{"compound": "ordered Mg₀.₅Zn₀.₅Pb₃S₄", "space_group": "P1̄, #2", "method": "PBEsol", "volume of the unit cell (16 atoms) [Å³]": 375.6, "volume per atom [Å³]": 23.47}
{"compound": "C₃HClTe₃", "space_group": "P2₁/c, #14", "method": "rVV10", "volume of the unit cell (32 atoms) [Å³]": 736.7, "volume per atom [Å³]": 23.02}
{"compound": "Li₂SbNbO₆", "space_group": "P4/m, #83", "method": "r2SCAN", "volume of the unit cell [Å³]": 112.1, "number of formula units Z": 1, "volume per atom [Å³]": 11.21}
{"compound": "InBPSb", "space_group": "R3m", "method": "PET-OMat-S (machine-learned potential)", "volume of the unit cell (hexagonal axes, 12 atoms) [Å³]": 267.5, "volume per atom [Å³]": 22.29}